First-principles data

When the 121Sb Mössbauer spectrum of Sb11S18 (P1) is calculated with r2SCAN+rVV10, the site-averaged isomer shift δIS (rel. to InSb) is -5.09 mm/s.
We ran r2SCAN+rVV10 on the Mössbauer hyperfine parameters of 121Sb in tetragonal Ba2 Mg1 Pd3 Sb4 (P-4m2, #115) and found that its site-averaged isomer shift δIS (rel. to InSb) is 0.33 mm/s.